Calculations on the (001) face of Ta4SiB in P4/mcc, No. 124 with r2SCAN meta-GGA yield a work function of 4.79 eV. With r2SCAN meta-GGA, we obtain for the (110) face of Fe5Ga2B2 (iron gallium boride) in Cmce, No. 64 (top layer Fe, then Fe and B) a work function of 4.17 eV. With r2SCAN meta-GGA, we obtain for the (100) face of MgMnRh4Ga2 intermetallic in P4/mmm, No. 123 (top layer MnRh2Ga, then MgRh2Ga) a work function of 4.62 eV. With r2SCAN meta-GGA, we obtain for the (11-21) face of Ti3N (titanium nitride) in P6322, No. 182 (top layer half a layer of N, then 2 Ti) a work function of 4.01 eV. With r2SCAN meta-GGA, we obtain for the (111) face of Ni8N (nickel nitride) in Fm-3m, No. 225 (top layer half a layer of N, then 4 Ni) a work function of 5.16 eV. With GGA-PBEsol, we obtain for the (010) face of TiSn2 intermetallic in Fddd, No. 70 (7.3 Å thick film) a work function of 4.07 eV. With GGA-PBEsol, we obtain for the (112) face of ZrNbSi (zirconium niobium silicide) in I4/mmm, No. 139 a work function of 4.35 eV. With r2SCAN meta-GGA, we obtain for the (100) face of TaNb5C4 (tantalum niobium carbide) in C2/m, No. 12 (top layer Nb2C, then TaNbC2) a work function of 4.21 eV.